DFT results

| Formula | Symmetry | Case | Method | Height of occupied surface states above the valence-band maximum (VBM) [eV] | Average surface stress (fxx + fyy)/2 (positive in tension) [N/m] |
|---|---|---|---|---|---|
| C13H14Cl2N2Pb | P21/m | (001) surface, ending in 2 H over 2 H and Cl | r2SCAN+rVV10 | 0.20 | 0.1 |
| Mg2V3O8 | C2/m | (110) surface, ending in O over O and MgV | r2SCAN+U | 0.36 | 1.5 |